crystal & symmetry & system & theory & remark & result \\
\hline
ordered LiTa0.5Nb0.5O3 & R3 & W-for-Ta substitution & r2SCAN with HSE06 band edges & further charges may be stable & ε(0/1+) − Ev 4.17 eV; Ec − ε(0/1+) 0.93 eV \\
Cu2 La1 Si2 & I4/mmm & - & DFT-r2SCAN & - & average energy of a set of vacancies 1.90 eV \\
PdS(101) with a c-BN(110) overlayer & - & - & r2SCAN+rVV10 & - & work of separation 1.02 J m-2; shortest distance across the interface 1.97 Å; dipole-induced potential shift at the interface 0.509 eV \\
ordered TiPtNiIn0.5Al0.5 & P-4m2 & - & DFT-r2SCAN & - & unit-cell parameter a 4.243 Å; c 6.515 Å; calculated density 10.55 g/cc; mean nearest-neighbour distance 2.623 Å; shortest Al–X distance (X in the first shell) 2.569 Å; maximum first-shell bond length around aluminum 2.594 Å \\
glassy GeTeOx (Ge:Te = 44:56) & - & - & r2SCAN+rVV10 & a learned potential made the glass & mass density (ρ) 5.057 g/cc; Young's modulus E 52.557 GPa; mean number of nearest neighbours around a cation 4.172; average bond distance 1.871 Å; E_form -1.365 eV/atom \\
C12H11ClN4O2Pd & C2/m & - & r2SCAN+rVV10 & - & calculated minimum direct band gap 1.41 eV \\
Mn1 O6 Sc2 Ti1 & R3 & - & r2SCANh & - & maximum site-projected spin moment 4.504 μ_B \\
CaMgCd4 & C2/m & - & DFT-r2SCAN & - & imaginary part of the interband dielectric function at 0.5 eV 70; imaginary part of the interband dielectric function at 0.75 eV 32; imaginary part of the interband dielectric function at 1 eV 22; imaginary part of the interband dielectric function at 1.25 eV 36; imaginary part of the interband dielectric function at 1.5 eV 28; imaginary part of the interband dielectric function at 2 eV 17 \\
Sc2CrFe5B2 & P4212 & - & DFT-r2SCAN & - & density of states at the Fermi level 0.38 per eV per atom \\
CaHf2Ir3 & P4/mmm & - & DFT-r2SCAN & - & 400–700 nm absorption cross section per volume of a sphere in water in the small-particle limit 19 μm²/μm³; 700–1350 nm absorption cross section per volume of a sphere in water in the small-particle limit 5.4 μm²/μm³ \\
S2 Se2 Sn1 W1 & P-6m2 & - & DFT (LDA) & - & calculated band gap 0.00 eV \\
crystalline Au3Mo gate electrode on a-HfO2, with 2 O/nm² at the interface & - & - & DFT-r2SCAN & a learned potential made the glass; this method failed its lab check & Φm,eff 5.278 eV \\
Sn3 Sr5 & I4/mcm & hole carriers & HSE06 + SOC & - & highest power factor normalised by the relaxation time at 300 K 4.8 ×10¹⁰ W/(m K² s); highest power factor normalised by the relaxation time at 600 K 4.9 ×10¹⁰ W/(m K² s); highest power factor normalised by the relaxation time at 900 K 2.1 ×10¹⁰ W/(m K² s) \\
Br7 Cs2 Ge2 Rb1 & C2/m & vacant Cs site, equilibrated with the crystal's decomposition phases & r2SCAN+rVV10 with HSE06 band edges & - & E_form (EF at midgap) -0.08 eV \\
Rh9 Sb2 Ti1 & P-3m1 & - & GAM & - & enthalpy of formation -0.48 eV/atom \\
NiFeTe & P-3m1 & - & r2SCAN+rVV10 & metallic, and in good metals electrons carry most of the heat & Pugh's ratio B/G 2.01; longitudinal sound velocity 3.48 km/s; vt 1.90 km/s; mean sound speed 2.12 km/s; Debye temperature (ΘD) 242 K; glass limit of κ_lat 0.59 W/(m K) \\
As3 Bi1 Te4 Y8 & R-3m & - & r2SCAN+rVV10 & - & average imaginary part of the interband relative permittivity (800–2500 nm) 6.0 \\
ordered NaSn0.5Ge0.5I3 & R3 & - & DFT (LDA) & - & volume 35.3 Å³/atom \\
Fe1 In1 O3 & Pnma & - & r2SCAN+U & - & convex hull distance ΔE_hull 59 meV atom⁻¹; calculated density 6.69 g/cc \\
C16H17NO4 & P21 & - & DFT-HSE06 & - & calculated band gap 4.53 eV \\
Ba2SnTe2S2 & P21/m & - & HSE06 + SOC & - & intrinsic thermopower along the most conductive direction at 600 K -911 uV/K; intrinsic thermopower along the most conductive direction at 900 K -700 uV/K; intrinsic S at T = 600 K along the principal axis with the second-largest σ 756 uV/K; intrinsic S at T = 900 K along the principal axis with the second-largest σ 536 uV/K; intrinsic Seebeck coefficient along the least conductive principal axis at 600 K -114 uV/K; intrinsic Seebeck coefficient along the least conductive principal axis at 900 K -130 uV/K \\
C1 Na3 O7 P1 V1 & P21/m & - & r2SCAN+U shifted to the HSE06 gap & - & n (E ∥ b, λ = 589 nm) 1.56; refractive index at 589 nm nearly normal to the bc plane 1.63; refractive index (589 nm, 5° from c) 1.65 \\
Ni1 Ru2 V1 & P4/mmm & - & DFT-r2SCAN & - & dNN(Ni–Ru) 2.59 Å; dNN(V–Ru) 2.59 Å \\
ordered Sr0.5Ca0.5MoO4 & I-4m2 & - & DFT-r2SCAN & - & phonon frequency ω of the mode with the highest Raman intensity 328 cm^-1; percentage share of the strongest Raman line in the spectrum's area 22; absolute Raman efficiency of the dominant peak 120 ×10⁻⁹ per cm per sr; Raman efficiency summed over all modes 560 ×10⁻⁹ per cm per sr; mean ε∞ 3.11 \\
ZrS3 on HfNBr & - & - & r2SCAN+rVV10 with HSE06 band edges & - & conduction band offset (ZrS3 relative to HfNBr) -0.593 eV \\
pyrite-type MgSe2 & - & n-type carriers & r2SCAN + SOC & - & Seebeck coefficient S at T = 600 K and doping concentration 1e+18 cm⁻³ -728 uV/K; Seebeck coefficient S at T = 600 K and doping concentration 1e+19 cm⁻³ -529 uV/K; Seebeck coefficient S at T = 600 K and doping concentration 1e+20 cm⁻³ -332 uV/K; Seebeck coefficient S at T = 600 K and doping concentration 1e+21 cm⁻³ -146 uV/K \\
Al4 In3 Mg1 Sr2 & P-4m2 & - & DFT-r2SCAN & - & avg. Bader charge (Sr) 1.37 e; avg. Bader charge (Mg) 1.41 e; avg. Bader charge (In) -1.31 e; avg. Bader charge (Al) -0.06 e \\
Ce1 Ge2 Hf1 O8 & I-4m2 & - & DFT-r2SCAN & - & mean atoms-in-molecules (AIM) basin volume for Ce 14.3 Å^3; mean atoms-in-molecules (AIM) basin volume for Hf 9.8 Å^3; mean atoms-in-molecules (AIM) basin volume for Ge 8.0 Å^3; mean atoms-in-molecules (AIM) basin volume for O 13.8 Å^3 \\
Ga5 N4 Sb1 & Imm2 & - & DFT-r2SCAN & - & DOS within ~0.2 eV of EF 0.102 states/eV per atom \\
Ag1 Al6 La2 Si4 & R-3m & - & DFT-r2SCAN & - & mean atoms-in-molecules (AIM) basin volume for La 23.3 Å^3; mean atoms-in-molecules (AIM) basin volume for Ag 34.0 Å^3; mean atoms-in-molecules (AIM) basin volume for Al 9.3 Å^3; mean atoms-in-molecules (AIM) basin volume for Si 34.1 Å^3 \\
C2/m TaSb2(001) on Fm-3m KBr(110) & - & - & r2SCAN+rVV10 & this method failed a lab check: work of separation & work of separation 0.323 J m-2 \\
C3 Nb1 Si2 & P63mc & - & DFT-PBEsol & without LO-TO splitting & highest optical phonon frequency at Γ 801 cm^-1 \\